DFT results

compound; symmetry; method; remark; result
Al2PAs; I-42d; PBEsol; -; unit cell volume (16 atoms) 346.4 Å³
InBSF4; F-43m; LDA; -; "unit cell volume 328.6 Å³; number of atoms in the cell 28; volume per atom 11.74 Å³"
Cu2ThTi2O7; C2/m; HSE06; -; "unit cell volume 599.0 Å³; number of formula units Z 4"
Ti6ZnAl2; C2/m; r2SCAN; -; unit cell volume (Z = 2) 296.5 Å³
Zn4Sn3GeN8; P1; HSE06; -; "unit cell volume 206.7 Å³; number of formula units Z 1; volume per atom 12.92 Å³"
HgBeP; P63/mmc; PBEsol; -; "unit cell volume (6 atoms) 100.9 Å³; volume per atom 16.82 Å³"
Ca2RuNbO6; C2/m; PBEsol; -; "unit cell volume (20 atoms) 233.7 Å³; volume per atom 11.68 Å³"
Zr3Mo2CrN6; P3m1; PBEsol; not the ground state; "unit cell volume (12 atoms) 128.4 Å³; volume per atom 10.70 Å³"
γ2′-AuCd; -; AM05; -; unit cell volume (Z = 2) 73.44 Å³
Cu2In4SbAsTe4; C222; r2SCAN; -; "unit cell volume 739.9 Å³; number of formula units Z 2"
BaPt(AsO4)2; C2/m; r2SCAN; -; "unit cell volume 348.2 Å³; number of atoms in the cell 24"
PrAuAs2; Cmce; r2SCAN; -; unit cell volume (32 atoms) 707.2 Å³
LaMn2AlGaC; P4mm; PBEsol; -; unit cell volume (6 atoms) 87.38 Å³
GaAl2B2N5; Imm2; r2SCAN; -; "unit cell volume 172.6 Å³; number of formula units Z 2"
BeCu2GeSe4; I-42m; PET-OMAD-S (machine-learned potential); -; unit cell volume (16 atoms) 319.0 Å³
NiAlW2O8; P2; r²SCAN+U; -; "unit cell volume 248.6 Å³; number of formula units Z 2; volume per atom 10.36 Å³"
SrLa2Te4; I-42d; r2SCAN; -; unit cell volume (Z = 4) 942.8 Å³
LuZrHgGa2; P42/mnm; PBE; -; unit cell volume (20 atoms) 408.2 Å³
YSc2ZrSb2; I4mm; PBEsol; -; "unit cell volume 278.3 Å³; number of formula units Z 2"
CaIr3Si2; Imma; r2SCAN; -; "unit cell volume 385.7 Å³; number of atoms in the cell 24"
Eu2Co17; R-3m; r2SCAN; -; unit cell volume (hexagonal axes, Z = 3) 728.5 Å³
K4SiGeAs4; I222; rev-vdW-DF2; -; "unit cell volume 610.6 Å³; number of formula units Z 2"
Ta2V2W3; R-3m; r²SCAN+D3(BJ); -; "unit cell volume (hexagonal axes) 324.2 Å³; number of formula units Z 3"
ScPtAs; F-43m; HSE06; -; "unit cell volume 228.1 Å³; number of atoms in the cell 12"